Calculated properties

1. tetragonal N2ScY (P4/mmm): DFT-PBE unit cell volume (4 atoms) 52.90 Å³
2. hexagonal Mn3N (P6322): DFT (r2SCAN) unit cell volume 94.48 Å³, number of atoms in the cell 8
3. CdHgS2 (P-4m2): PET-OMat-S (machine-learned potential) unit cell volume (4 atoms) 106.2 Å³
4. trigonal LiLuTe2 (P-3m1): MACE-MPA-0 (machine-learned potential) unit cell volume (4 atoms) 110.6 Å³
5. orthorhombic C2Cr4La3LuSi4 (Amm2): PET-OMat-S (machine-learned potential) unit cell volume (28 atoms) 503.3 Å³
6. tetragonal NiSiY (P4/nmm): r2SCAN+rVV10 unit cell volume (6 atoms) 105.1 Å³
7. orthorhombic Nb3Ru2V (Cmmm): DFT (r2SCAN) unit cell volume (12 atoms) 187.8 Å³
8. GeSiO4 (Imm2): SevenNet-0+D3(BJ) (machine-learned potential) unit cell volume 417.8 Å³, number of atoms in the cell 48